Formula & Space group & Method & Result \\
\hline
trigonal GeSi$_{15}$ & #156 & Tersoff (force field) & volume of the unit cell 323.0 Å³; number of formula units Z 1 \\
rhombohedral gallium aluminum antimonide (Ga$_3$AlSb$_4$) & #160 & DFT (PBE) & unit cell volume (hexagonal axes, 24 atoms) 732.3 Å³ \\